formula & space group & functional & result \\
\hline
SrNiSn2 & Cmcm & r2SCAN meta-GGA & principal EFG component V_zz at the Sr site 2.16 ×10²¹ V/m²; (V_xx − V_yy)/V_zz at the Sr site 0.48; Sr quadrupolar coupling magnitude 15.9 MHz; highest-frequency Sr NQR line 2.60 MHz; principal EFG component V_zz at the Ni site -2.08 ×10²¹ V/m²; (V_xx − V_yy)/V_zz at the Ni site 0.71 \\
GaSc4SiO & Cmcm & r2SCAN meta-GGA & principal EFG component V_zz at the O site 3.84 ×10²¹ V/m²; (V_xx − V_yy)/V_zz at the O site 0.01; O quadrupolar coupling magnitude 2.38 MHz; highest-frequency O NQR line 0.714 MHz \\
PaLiAt6 & C2 & r²SCAN+rVV10 & principal EFG component V_zz at the Li site -0.054 ×10²¹ V/m²; (V_xx − V_yy)/V_zz at the Li site 0.95; Li quadrupolar coupling magnitude 0.052 MHz; highest-frequency Li NQR line 0.030 MHz; principal EFG component V_zz at the Pa site -1.22 ×10²¹ V/m²; (V_xx − V_yy)/V_zz at the Pa site 0.70 \\
SnRh3 & P63/mmc & r2SCAN meta-GGA & principal EFG component V_zz at the Rh site -2.89 ×10²¹ V/m²; (V_xx − V_yy)/V_zz at the Rh site 0.28; principal EFG component V_zz at the Sn site -1.42 ×10²¹ V/m²; (V_xx − V_yy)/V_zz at the Sn site 0.00 \\
hexagonal Y3Ge5 & P-62c & r2SCAN meta-GGA & principal EFG component V_zz at the Y site 3.79 ×10²¹ V/m²; (V_xx − V_yy)/V_zz at the Y site 0.95 \\
C8H12Cl2N6O4 & C2/c & r²SCAN+rVV10 & principal EFG component V_zz at the Cl site 33.6 ×10²¹ V/m²; (V_xx − V_yy)/V_zz at the Cl site 0.11; Cl quadrupolar coupling magnitude 66.4 MHz; highest-frequency Cl NQR line 33.3 MHz \\
CuPt2La2 & C2/m & r2SCAN meta-GGA & principal EFG component V_zz at the Cu site 6.87 ×10²¹ V/m²; (V_xx − V_yy)/V_zz at the Cu site 0.15; Cu quadrupolar coupling magnitude 36.6 MHz; highest-frequency Cu NQR line 18.3 MHz \\
LaRh5SnP2 & P4/mmm & r2SCAN meta-GGA & principal EFG component V_zz at the P site -3.47 ×10²¹ V/m²; (V_xx − V_yy)/V_zz at the P site 0.00 \\
C10H10N4O & P-1 & r²SCAN+rVV10 & principal EFG component V_zz at the O site -13.7 ×10²¹ V/m²; (V_xx − V_yy)/V_zz at the O site 0.85; O quadrupolar coupling magnitude 8.50 MHz; highest-frequency O NQR line 2.30 MHz \\
beta-MoB2 & - & r2SCAN meta-GGA & principal EFG component V_zz at the Mo site -4.55 ×10²¹ V/m²; (V_xx − V_yy)/V_zz at the Mo site 0.00; Mo quadrupolar coupling magnitude 2.42 MHz; highest-frequency Mo NQR line 0.726 MHz \\
AlLa3Ge2 & Pnma & r2SCAN meta-GGA & principal EFG component V_zz at the Al site -1.44 ×10²¹ V/m²; (V_xx − V_yy)/V_zz at the Al site 0.11; Al quadrupolar coupling magnitude 5.11 MHz; highest-frequency Al NQR line 1.53 MHz \\
SrYAu2Ge2 & P-3m1 & r2SCAN meta-GGA & principal EFG component V_zz at the Sr site -1.67 ×10²¹ V/m²; (V_xx − V_yy)/V_zz at the Sr site 0.00; Sr quadrupolar coupling magnitude 12.3 MHz; highest-frequency Sr NQR line 2.06 MHz; principal EFG component V_zz at the Y site 0.62 ×10²¹ V/m²; (V_xx − V_yy)/V_zz at the Y site 0.00 \\
C20H15NO & P-1 & r²SCAN+rVV10 & principal EFG component V_zz at the O site -16.5 ×10²¹ V/m²; (V_xx − V_yy)/V_zz at the O site 0.04; O quadrupolar coupling magnitude 10.2 MHz; highest-frequency O NQR line 3.06 MHz; principal EFG component V_zz at the N site -2.89 ×10²¹ V/m²; (V_xx − V_yy)/V_zz at the N site 0.17 \\
V3Nb2Cu15Se20 & P-42m & r2SCAN meta-GGA & principal EFG component V_zz at the Nb site 0.35 ×10²¹ V/m²; (V_xx − V_yy)/V_zz at the Nb site 0.29; Nb quadrupolar coupling magnitude 2.68 MHz; highest-frequency Nb NQR line 0.444 MHz \\
NiCuTl2F6 & P4/mmm & r²SCAN+U & principal EFG component V_zz at the Tl site 2.80 ×10²¹ V/m²; (V_xx − V_yy)/V_zz at the Tl site 0.00; principal EFG component V_zz at the Cu site -30.1 ×10²¹ V/m²; (V_xx − V_yy)/V_zz at the Cu site 0.00; Cu quadrupolar coupling magnitude 160 MHz; highest-frequency Cu NQR line 80.0 MHz \\
In2Rb2Sb2O & C2/m & r²SCAN+rVV10 & principal EFG component V_zz at the O site 10.9 ×10²¹ V/m²; (V_xx − V_yy)/V_zz at the O site 0.01; O quadrupolar coupling magnitude 6.74 MHz; highest-frequency O NQR line 2.02 MHz \\
AcHIBr & R3m & r²SCAN+rVV10 & principal EFG component V_zz at the I site 6.27 ×10²¹ V/m²; (V_xx − V_yy)/V_zz at the I site 0.00; I quadrupolar coupling magnitude 104 MHz; highest-frequency I NQR line 31.3 MHz; principal EFG component V_zz at the Br site 1.05 ×10²¹ V/m²; (V_xx − V_yy)/V_zz at the Br site 0.00 \\
SmCsGeS4 & P212121 & r²SCAN+rVV10 & principal EFG component V_zz at the Cs site 6.55 ×10²¹ V/m²; (V_xx − V_yy)/V_zz at the Cs site 0.29; Cs quadrupolar coupling magnitude 0.543 MHz; highest-frequency Cs NQR line 0.115 MHz; principal EFG component V_zz at the Ge site -2.94 ×10²¹ V/m²; (V_xx − V_yy)/V_zz at the Ge site 0.70 \\
In3Pt2Ca3 & P-62m & r2SCAN meta-GGA & principal EFG component V_zz at the Ca site 2.53 ×10²¹ V/m²; (V_xx − V_yy)/V_zz at the Ca site 0.36; Ca quadrupolar coupling magnitude 2.50 MHz; highest-frequency Ca NQR line 0.528 MHz; principal EFG component V_zz at the In site -9.65 ×10²¹ V/m²; (V_xx − V_yy)/V_zz at the In site 0.93 \\
YAs3O9 & Cc & r2SCAN meta-GGA & principal EFG component V_zz at the Y site 3.07 ×10²¹ V/m²; (V_xx − V_yy)/V_zz at the Y site 0.91 \\
Mo2NpO6 & P42/mnm & r²SCAN+U & principal EFG component V_zz at the Mo site -5.80 ×10²¹ V/m²; (V_xx − V_yy)/V_zz at the Mo site 0.85; Mo quadrupolar coupling magnitude 3.08 MHz; highest-frequency Mo NQR line 0.836 MHz \\
Mg6Ba2Si3 & P-62m & r2SCAN meta-GGA & principal EFG component V_zz at the Ba site -2.97 ×10²¹ V/m²; (V_xx − V_yy)/V_zz at the Ba site 0.00; Ba quadrupolar coupling magnitude 17.0 MHz; highest-frequency Ba NQR line 8.48 MHz; principal EFG component V_zz at the Si site -1.97 ×10²¹ V/m²; (V_xx − V_yy)/V_zz at the Si site 0.16 \\
Ag2La4S & C2/m & r2SCAN meta-GGA & principal EFG component V_zz at the Ag site -7.49 ×10²¹ V/m² \\
Cd4K3F12 & Im-3 & r2SCAN meta-GGA & principal EFG component V_zz at the K site -1.83 ×10²¹ V/m²; (V_xx − V_yy)/V_zz at the K site 0.65; K quadrupolar coupling magnitude 2.67 MHz; highest-frequency K NQR line 1.42 MHz; principal EFG component V_zz at the Cd site 3.38 ×10²¹ V/m²; (V_xx − V_yy)/V_zz at the Cd site 0.00 \\